Computed values

[r2SCAN meta-GGA] Ca2PtRh3 in R-3m: formation energy per atom = -0.63 eV/atom
[r²SCAN+rVV10] C18H12Fe2O7S in P-1: formation energy per atom = -0.28 eV/atom